r2SCAN meta-GGA predicts that Zn3In2O6 (space group P1) has a theoretical Eg (direct) of 1.22 eV. In experiments on Zn3In2O6 (lamellar, wurtzite-type ZnO slabs interspersed with InO3 lamella, R-3m), the band gap is 2.6 eV.

HSE06 hybrid DFT predicts that NOF (space group Pnma) has a theoretical Eg (direct) of 4.81 eV.